Computed values

HISS run on CsNa2YCl6 [R3, no. 146] finished: volume per atom = 30 A^3/atom
r2SCAN + SOC run on BiScSe3 [R3m, no. 160], p-type transport (remark: The undoped crystal's own electrons and holes change the coefficient by 10 μV/K or more up to 10¹⁸ per cm³ at 600 K and up to 10¹⁹ at 900 K, and the second set's often at heavier doping and lower temperature too. Those values hang on the gap, and on giving electrons and holes the same relaxation time. r2SCAN usually makes a gap too narrow. HSE06 gives these bands a gap of 0.65 eV) finished: peak thermoelectric power factor per relaxation time at room temperature for a thermopower magnitude of 100 μV/K or more = 3.4 ×10¹⁰ W/(m K² s)